N6Sc5Y (C2/m, monoclinic) | r2SCAN + SOC (remark: The undoped crystal's own electrons and holes change the coefficient by 10 μV/K or more up to 10¹⁹ per cm³ at 600 K and up to 10²⁰ at 900 K, and the second set's often at heavier doping and lower temperature too. Those values, of which some even have their sign reversed, hang on the gap, and on giving electrons and holes the same relaxation time. r2SCAN usually makes a gap too narrow. HSE06 gives these bands a gap of 0.94 eV) | σ/τ in the direction of maximum conductivity at zero doping and T = 300 K: 0.0021 ×10¹⁸ per Ω m s | σ/τ in the direction of maximum conductivity at zero doping and T = 600 K: 0.24 ×10¹⁸ per Ω m s | σ/τ in the direction of maximum conductivity at zero doping and T = 900 K: 1.5 ×10¹⁸ per Ω m s | intrinsic conductivity per relaxation time σ/τ at 300 K along the second most conductive axis: 0.0021 ×10¹⁸ per Ω m s | intrinsic conductivity per relaxation time σ/τ at 600 K along the second most conductive axis: 0.23 ×10¹⁸ per Ω m s | intrinsic conductivity per relaxation time σ/τ at 900 K along the second most conductive axis: 1.4 ×10¹⁸ per Ω m s
As3Ge2Mg2P (C2, monoclinic) | r2SCAN + SOC | σ/τ in the direction of maximum conductivity at zero doping and T = 900 K: 0.0011 ×10¹⁸ per Ω m s | intrinsic conductivity per relaxation time σ/τ at 900 K along the second most conductive axis: 0.00098 ×10¹⁸ per Ω m s | undoped electrical conductivity over relaxation time along the third principal axis at 900 K: 0.00094 ×10¹⁸ per Ω m s
SiTe2 (P21/c, monoclinic) | HSE06 + SOC | 600 K conductivity-to-relaxation-time ratio (undoped): 4.8e-05 ×10¹⁸ per Ω m s | 900 K conductivity-to-relaxation-time ratio (undoped): 0.0040 ×10¹⁸ per Ω m s
As4Sr3 (Fdd2, orthorhombic) | r2SCAN + SOC (remark: The undoped crystal's own electrons and holes change the coefficient by 10 μV/K or more up to 10¹⁸ per cm³ at 600 K and up to 10¹⁹ at 900 K, and the second set's often at heavier doping and lower temperature too. Those values, of which some even have their sign reversed, hang on the gap, and on giving electrons and holes the same relaxation time. r2SCAN usually makes a gap too narrow. HSE06 gives these bands a gap of 1.12 eV) | undoped electrical conductivity over relaxation time along the a axis at 600 K: 0.0034 ×10¹⁸ per Ω m s | undoped electrical conductivity over relaxation time along the a axis at 900 K: 0.087 ×10¹⁸ per Ω m s | intrinsic b-axis conductivity normalised by the relaxation time τ at 600 K: 0.0022 ×10¹⁸ per Ω m s | intrinsic b-axis conductivity normalised by the relaxation time τ at 900 K: 0.059 ×10¹⁸ per Ω m s | relaxation-time-normalized electrical conductivity of the undoped crystal parallel to the c axis at 600 K: 0.0028 ×10¹⁸ per Ω m s | relaxation-time-normalized electrical conductivity of the undoped crystal parallel to the c axis at 900 K: 0.078 ×10¹⁸ per Ω m s
SSeW (P-6m2, hexagonal) | r2SCAN + SOC (remark: The undoped crystal's own electrons and holes change the coefficient by 10 μV/K or more up to 10¹⁸ per cm³ at 600 K and up to 10¹⁹ at 900 K, and the second set's often at heavier doping and lower temperature too. Those values hang on the gap, and on giving electrons and holes the same relaxation time. r2SCAN usually makes a gap too narrow. HSE06 gives these bands a gap of 0.98 eV) | 600 K conductivity-to-relaxation-time ratio (undoped): 0.0075 ×10¹⁸ per Ω m s | 900 K conductivity-to-relaxation-time ratio (undoped): 0.13 ×10¹⁸ per Ω m s
NbRhSi (Pnma) | HSE06 + SOC | relaxation-time-normalized electrical conductivity of the undoped crystal parallel to the c axis at 300 K: 54 ×10¹⁸ per Ω m s | relaxation-time-normalized electrical conductivity of the undoped crystal parallel to the c axis at 600 K: 54 ×10¹⁸ per Ω m s | relaxation-time-normalized electrical conductivity of the undoped crystal parallel to the c axis at 900 K: 55 ×10¹⁸ per Ω m s
Ag2BaSeSiTe3 (P1, triclinic) | r2SCAN + SOC (remark: The undoped crystal's own electrons and holes change the coefficient by 10 μV/K or more up to 10¹⁹ per cm³ at 600 K and up to 10¹⁹ at 900 K, and the second set's often at heavier doping and lower temperature too. Those values hang on the gap, and on giving electrons and holes the same relaxation time. r2SCAN usually makes a gap too narrow. HSE06 gives these bands a gap of 0.55 eV) | σ/τ in the direction of maximum conductivity at zero doping and T = 300 K: 0.016 ×10¹⁸ per Ω m s | σ/τ in the direction of maximum conductivity at zero doping and T = 600 K: 0.35 ×10¹⁸ per Ω m s | σ/τ in the direction of maximum conductivity at zero doping and T = 900 K: 1.2 ×10¹⁸ per Ω m s | intrinsic conductivity per relaxation time σ/τ at 300 K along the second most conductive axis: 0.014 ×10¹⁸ per Ω m s | intrinsic conductivity per relaxation time σ/τ at 600 K along the second most conductive axis: 0.31 ×10¹⁸ per Ω m s | intrinsic conductivity per relaxation time σ/τ at 900 K along the second most conductive axis: 1.1 ×10¹⁸ per Ω m s
Cu2CdSiS4 (I-42m) | r2SCAN + SOC | undoped electrical conductivity over relaxation time along the a axis at 900 K: 0.0019 ×10¹⁸ per Ω m s | relaxation-time-normalized electrical conductivity of the undoped crystal parallel to the c axis at 900 K: 0.0015 ×10¹⁸ per Ω m s
laitakarite (Bi4Se3) | r2SCAN + SOC (remark: The undoped crystal's own electrons and holes change the coefficient by 10 μV/K or more up to 10²⁰ per cm³ at 300 K, up to 10²⁰ at 600 K and up to 10²¹ at 900 K, and the second set's often at heavier doping and lower temperature too. Those values, of which some even have their sign reversed, hang on the overlap, and on giving electrons and holes the same relaxation time. r2SCAN can close a real gap. HSE06 gives these bands no gap) | 300 K conductivity-to-relaxation-time ratio (undoped): 33 ×10¹⁸ per Ω m s | 600 K conductivity-to-relaxation-time ratio (undoped): 32 ×10¹⁸ per Ω m s | 900 K conductivity-to-relaxation-time ratio (undoped): 35 ×10¹⁸ per Ω m s
Cs2Te3 (Cmc21, orthorhombic) | HSE06 + SOC | undoped electrical conductivity over relaxation time along the a axis at 600 K: 0.00080 ×10¹⁸ per Ω m s | undoped electrical conductivity over relaxation time along the a axis at 900 K: 0.042 ×10¹⁸ per Ω m s | relaxation-time-normalized electrical conductivity of the undoped crystal parallel to the c axis at 600 K: 0.00046 ×10¹⁸ per Ω m s | relaxation-time-normalized electrical conductivity of the undoped crystal parallel to the c axis at 900 K: 0.025 ×10¹⁸ per Ω m s
S4Sn5Te (C2/m, monoclinic) | HSE06 + SOC | σ/τ in the direction of maximum conductivity at zero doping and T = 600 K: 4.4 ×10¹⁸ per Ω m s | σ/τ in the direction of maximum conductivity at zero doping and T = 900 K: 8.4 ×10¹⁸ per Ω m s | intrinsic conductivity per relaxation time σ/τ at 600 K along the second most conductive axis: 3.7 ×10¹⁸ per Ω m s | intrinsic conductivity per relaxation time σ/τ at 900 K along the second most conductive axis: 7.3 ×10¹⁸ per Ω m s
K4P3 (Cmcm, orthorhombic) | HSE06 + SOC | undoped electrical conductivity over relaxation time along the a axis at 300 K: 130 ×10¹⁸ per Ω m s | undoped electrical conductivity over relaxation time along the a axis at 600 K: 130 ×10¹⁸ per Ω m s | undoped electrical conductivity over relaxation time along the a axis at 900 K: 130 ×10¹⁸ per Ω m s
CuIn5S4Se4 (P-42m, tetragonal) | HSE06 + SOC | undoped electrical conductivity over relaxation time along the a axis at 900 K: 0.0030 ×10¹⁸ per Ω m s | relaxation-time-normalized electrical conductivity of the undoped crystal parallel to the c axis at 900 K: 0.0026 ×10¹⁸ per Ω m s
BeSb2Sn (I-42d, tetragonal) | r2SCAN + SOC (remark: The undoped crystal's own electrons and holes change the coefficient by 10 μV/K or more up to 10¹⁹ per cm³ at 300 K, up to 10¹⁹ at 600 K and up to 10²⁰ at 900 K, and the second set's often at heavier doping and lower temperature too. Those values hang on the gap, and on giving electrons and holes the same relaxation time. r2SCAN usually makes a gap too narrow. HSE06 gives these bands a gap of 0.37 eV) | undoped electrical conductivity over relaxation time along the a axis at 300 K: 0.37 ×10¹⁸ per Ω m s | undoped electrical conductivity over relaxation time along the a axis at 600 K: 2.1 ×10¹⁸ per Ω m s | undoped electrical conductivity over relaxation time along the a axis at 900 K: 4.9 ×10¹⁸ per Ω m s | relaxation-time-normalized electrical conductivity of the undoped crystal parallel to the c axis at 300 K: 0.20 ×10¹⁸ per Ω m s | relaxation-time-normalized electrical conductivity of the undoped crystal parallel to the c axis at 600 K: 1.1 ×10¹⁸ per Ω m s | relaxation-time-normalized electrical conductivity of the undoped crystal parallel to the c axis at 900 K: 2.6 ×10¹⁸ per Ω m s
Ag2HgSnTeS3 (Cm) | r2SCAN + SOC (remark: The undoped crystal's own electrons and holes change the coefficient by 10 μV/K or more up to 10¹⁹ per cm³ at 300 K, up to 10²⁰ at 600 K and up to 10²⁰ at 900 K, and the second set's often at heavier doping and lower temperature too. Those values, of which some even have their sign reversed, hang on the gap, and on giving electrons and holes the same relaxation time. r2SCAN usually makes a gap too narrow. HSE06 gives these bands a gap of 0.66 eV) | σ/τ in the direction of maximum conductivity at zero doping and T = 300 K: 0.19 ×10¹⁸ per Ω m s | σ/τ in the direction of maximum conductivity at zero doping and T = 600 K: 1.4 ×10¹⁸ per Ω m s | σ/τ in the direction of maximum conductivity at zero doping and T = 900 K: 3.3 ×10¹⁸ per Ω m s | intrinsic conductivity per relaxation time σ/τ at 300 K along the second most conductive axis: 0.13 ×10¹⁸ per Ω m s | intrinsic conductivity per relaxation time σ/τ at 600 K along the second most conductive axis: 1.0 ×10¹⁸ per Ω m s | intrinsic conductivity per relaxation time σ/τ at 900 K along the second most conductive axis: 2.4 ×10¹⁸ per Ω m s
Cu3STe3V (R3m, rhombohedral) | r2SCAN + SOC (remark: The undoped crystal's own electrons and holes change the coefficient by 10 μV/K or more up to 10¹⁸ per cm³ at 600 K and up to 10¹⁹ at 900 K, and the second set's often at heavier doping and lower temperature too. Those values hang on the gap, and on giving electrons and holes the same relaxation time. r2SCAN usually makes a gap too narrow. HSE06 gives these bands a gap of 0.99 eV) | 300 K conductivity-to-relaxation-time ratio (undoped): 6.9e-05 ×10¹⁸ per Ω m s | 600 K conductivity-to-relaxation-time ratio (undoped): 0.044 ×10¹⁸ per Ω m s | 900 K conductivity-to-relaxation-time ratio (undoped): 0.46 ×10¹⁸ per Ω m s
As2S2Se (R-3m, rhombohedral) | r2SCAN + SOC (remark: The undoped crystal's own electrons and holes change the coefficient by 10 μV/K or more up to 10¹⁹ per cm³ at 900 K, and the second set's often at heavier doping and lower temperature too. Those values hang on the gap, and on giving electrons and holes the same relaxation time. r2SCAN usually makes a gap too narrow. HSE06 gives these bands a gap of 1.16 eV) | 600 K conductivity-to-relaxation-time ratio (undoped): 0.0042 ×10¹⁸ per Ω m s | 900 K conductivity-to-relaxation-time ratio (undoped): 0.12 ×10¹⁸ per Ω m s
CuIrS4Si (Imma, orthorhombic) | r2SCAN + SOC (remark: The undoped crystal's own electrons and holes change the coefficient by 10 μV/K or more up to 10¹⁸ per cm³ at 900 K, and the second set's often at heavier doping and lower temperature too. Those values hang on the gap, and on giving electrons and holes the same relaxation time. r2SCAN usually makes a gap too narrow. HSE06 gives these bands a gap of 2.05 eV) | 900 K conductivity-to-relaxation-time ratio (undoped): 0.0024 ×10¹⁸ per Ω m s
BiLa2N (P4/nmm, tetragonal) | r2SCAN + SOC (remark: The undoped crystal's own electrons and holes change the coefficient by 10 μV/K or more up to 10²⁰ per cm³ at 300 K, up to 10²⁰ at 600 K and up to 10²¹ at 900 K, and the second set's often at heavier doping and lower temperature too. Those values, of which some even have their sign reversed, hang on the overlap, and on giving electrons and holes the same relaxation time. r2SCAN can close a real gap) | undoped electrical conductivity over relaxation time along the a axis at 300 K: 16 ×10¹⁸ per Ω m s | undoped electrical conductivity over relaxation time along the a axis at 600 K: 19 ×10¹⁸ per Ω m s | undoped electrical conductivity over relaxation time along the a axis at 900 K: 24 ×10¹⁸ per Ω m s | relaxation-time-normalized electrical conductivity of the undoped crystal parallel to the c axis at 300 K: 9.6 ×10¹⁸ per Ω m s | relaxation-time-normalized electrical conductivity of the undoped crystal parallel to the c axis at 600 K: 12 ×10¹⁸ per Ω m s | relaxation-time-normalized electrical conductivity of the undoped crystal parallel to the c axis at 900 K: 15 ×10¹⁸ per Ω m s
Al2BaSi2 (Cmcm, orthorhombic) | r2SCAN + SOC (remark: The undoped crystal's own electrons and holes change the coefficient by 10 μV/K or more up to 10²¹ per cm³ at 300 K, up to 10²¹ at 600 K and up to 10²¹ at 900 K, and the second set's often at heavier doping and lower temperature too. Those values, of which some even have their sign reversed, hang on the overlap, and on giving electrons and holes the same relaxation time. r2SCAN can close a real gap) | undoped electrical conductivity over relaxation time along the a axis at 300 K: 120 ×10¹⁸ per Ω m s | undoped electrical conductivity over relaxation time along the a axis at 600 K: 130 ×10¹⁸ per Ω m s | undoped electrical conductivity over relaxation time along the a axis at 900 K: 130 ×10¹⁸ per Ω m s | intrinsic b-axis conductivity normalised by the relaxation time τ at 300 K: 110 ×10¹⁸ per Ω m s | intrinsic b-axis conductivity normalised by the relaxation time τ at 600 K: 110 ×10¹⁸ per Ω m s | intrinsic b-axis conductivity normalised by the relaxation time τ at 900 K: 110 ×10¹⁸ per Ω m s
HgSe2Zn (P-4m2, tetragonal) | HSE06 + SOC | 900 K conductivity-to-relaxation-time ratio (undoped): 0.031 ×10¹⁸ per Ω m s
BaTl2 (P63/mmc, hexagonal) | r2SCAN + SOC (remark: The undoped crystal's own electrons and holes change the coefficient by 10 μV/K or more up to 10²⁰ per cm³ at 300 K, up to 10²⁰ at 600 K and up to 10²¹ at 900 K, and the second set's often at heavier doping and lower temperature too. Those values, of which some even have their sign reversed, hang on the overlap, and on giving electrons and holes the same relaxation time. r2SCAN can close a real gap. HSE06 gives these bands no gap) | undoped electrical conductivity over relaxation time along the a axis at 300 K: 39 ×10¹⁸ per Ω m s | undoped electrical conductivity over relaxation time along the a axis at 600 K: 46 ×10¹⁸ per Ω m s | undoped electrical conductivity over relaxation time along the a axis at 900 K: 53 ×10¹⁸ per Ω m s | relaxation-time-normalized electrical conductivity of the undoped crystal parallel to the c axis at 300 K: 23 ×10¹⁸ per Ω m s | relaxation-time-normalized electrical conductivity of the undoped crystal parallel to the c axis at 600 K: 31 ×10¹⁸ per Ω m s | relaxation-time-normalized electrical conductivity of the undoped crystal parallel to the c axis at 900 K: 40 ×10¹⁸ per Ω m s
MgMoN2 (P63/mmc, hexagonal) | r2SCAN + SOC (remark: The undoped crystal's own electrons and holes change the coefficient by 10 μV/K or more up to 10¹⁸ per cm³ at 900 K, and the second set's often at heavier doping and lower temperature too. Those values hang on the gap, and on giving electrons and holes the same relaxation time. r2SCAN usually makes a gap too narrow. HSE06 gives these bands a gap of 1.24 eV) | undoped electrical conductivity over relaxation time along the a axis at 600 K: 0.0038 ×10¹⁸ per Ω m s | undoped electrical conductivity over relaxation time along the a axis at 900 K: 0.095 ×10¹⁸ per Ω m s | relaxation-time-normalized electrical conductivity of the undoped crystal parallel to the c axis at 600 K: 0.00068 ×10¹⁸ per Ω m s | relaxation-time-normalized electrical conductivity of the undoped crystal parallel to the c axis at 900 K: 0.019 ×10¹⁸ per Ω m s
C2NiSr (Amm2, orthorhombic) | HSE06 + SOC | undoped electrical conductivity over relaxation time along the a axis at 300 K: 0.00010 ×10¹⁸ per Ω m s | undoped electrical conductivity over relaxation time along the a axis at 600 K: 0.042 ×10¹⁸ per Ω m s | undoped electrical conductivity over relaxation time along the a axis at 900 K: 0.42 ×10¹⁸ per Ω m s | intrinsic b-axis conductivity normalised by the relaxation time τ at 300 K: 0.00011 ×10¹⁸ per Ω m s | intrinsic b-axis conductivity normalised by the relaxation time τ at 600 K: 0.047 ×10¹⁸ per Ω m s | intrinsic b-axis conductivity normalised by the relaxation time τ at 900 K: 0.49 ×10¹⁸ per Ω m s
kermesite (OS2Sb2) | HSE06 + SOC | σ/τ in the direction of maximum conductivity at zero doping and T = 900 K: 0.00021 ×10¹⁸ per Ω m s | intrinsic conductivity per relaxation time σ/τ at 900 K along the second most conductive axis: 4.2e-05 ×10¹⁸ per Ω m s | undoped electrical conductivity over relaxation time along the third principal axis at 900 K: 6.3e-06 ×10¹⁸ per Ω m s
BeSiZr (P63/mmc, hexagonal) | r2SCAN + SOC (remark: The undoped crystal's own electrons and holes change the coefficient by 10 μV/K or more up to 10²¹ per cm³ at 300 K, up to 10²¹ at 600 K and up to 10²¹ at 900 K, and the second set's often at heavier doping and lower temperature too. Those values, of which some even have their sign reversed, hang on the overlap, and on giving electrons and holes the same relaxation time. HSE06 gives these bands no gap) | 300 K conductivity-to-relaxation-time ratio (undoped): 120 ×10¹⁸ per Ω m s | 600 K conductivity-to-relaxation-time ratio (undoped): 130 ×10¹⁸ per Ω m s | 900 K conductivity-to-relaxation-time ratio (undoped): 160 ×10¹⁸ per Ω m s
ThNiSn (F-43m) | HSE06 + SOC | 300 K conductivity-to-relaxation-time ratio (undoped): 0.091 ×10¹⁸ per Ω m s | 600 K conductivity-to-relaxation-time ratio (undoped): 1.6 ×10¹⁸ per Ω m s | 900 K conductivity-to-relaxation-time ratio (undoped): 5.3 ×10¹⁸ per Ω m s
MgCd2O3 (P-3m1) | r2SCAN + SOC (remark: The undoped crystal's own electrons and holes change the coefficient by 10 μV/K or more up to 10¹⁸ per cm³ at 900 K, and the second set's often at heavier doping and lower temperature too. Those values hang on the gap, and on giving electrons and holes the same relaxation time. r2SCAN usually makes a gap too narrow. HSE06 gives these bands a gap of 2.08 eV) | 900 K conductivity-to-relaxation-time ratio (undoped): 0.010 ×10¹⁸ per Ω m s
Ga7Te10 (R32, rhombohedral) | r2SCAN + SOC (remark: The undoped crystal's own electrons and holes change the coefficient by 10 μV/K or more up to 10¹⁹ per cm³ at 900 K, and the second set's often at heavier doping and lower temperature too. Those values hang on the gap, and on giving electrons and holes the same relaxation time. r2SCAN usually makes a gap too narrow. In the DFT code and without spin-orbit coupling, HSE06 gives these bands a gap of 1.58 eV) | 600 K conductivity-to-relaxation-time ratio (undoped): 0.00032 ×10¹⁸ per Ω m s | 900 K conductivity-to-relaxation-time ratio (undoped): 0.014 ×10¹⁸ per Ω m s
Hf2Pd4Sb4Zr (I-42m, tetragonal) | HSE06 + SOC | undoped electrical conductivity over relaxation time along the a axis at 600 K: 0.00086 ×10¹⁸ per Ω m s | undoped electrical conductivity over relaxation time along the a axis at 900 K: 0.040 ×10¹⁸ per Ω m s | relaxation-time-normalized electrical conductivity of the undoped crystal parallel to the c axis at 600 K: 0.00091 ×10¹⁸ per Ω m s | relaxation-time-normalized electrical conductivity of the undoped crystal parallel to the c axis at 900 K: 0.042 ×10¹⁸ per Ω m s
Cu2In2Te3S (C2) | HSE06 + SOC | 600 K conductivity-to-relaxation-time ratio (undoped): 0.00069 ×10¹⁸ per Ω m s | 900 K conductivity-to-relaxation-time ratio (undoped): 0.021 ×10¹⁸ per Ω m s
BaSb2 (P21/m, monoclinic) | r2SCAN + SOC (remark: The undoped crystal's own electrons and holes change the coefficient by 10 μV/K or more up to 10²⁰ per cm³ at 300 K, up to 10²⁰ at 600 K and up to 10²⁰ at 900 K, and the second set's often at heavier doping and lower temperature too. Those values, of which some even have their sign reversed, hang on the overlap, and on giving electrons and holes the same relaxation time. r2SCAN can close a real gap) | σ/τ in the direction of maximum conductivity at zero doping and T = 300 K: 15 ×10¹⁸ per Ω m s | σ/τ in the direction of maximum conductivity at zero doping and T = 600 K: 23 ×10¹⁸ per Ω m s | σ/τ in the direction of maximum conductivity at zero doping and T = 900 K: 35 ×10¹⁸ per Ω m s | intrinsic conductivity per relaxation time σ/τ at 300 K along the second most conductive axis: 11 ×10¹⁸ per Ω m s | intrinsic conductivity per relaxation time σ/τ at 600 K along the second most conductive axis: 14 ×10¹⁸ per Ω m s | intrinsic conductivity per relaxation time σ/τ at 900 K along the second most conductive axis: 18 ×10¹⁸ per Ω m s